Calculated properties

compound  space group  theory  total moment μ_tot [μB per formula unit]
monoclinic Zn2HfO4  C2/m  r2SCANh  0.00